Calculated properties

r²SCAN+rVV10 with the gap of HSE06, with independent particles gives orthorhombic Zn$_{3}$CdSb$_{2}$Te$_{3}$ (P222$_{1}$) a max. principal RI (λ = 1550 nm) of 3.13.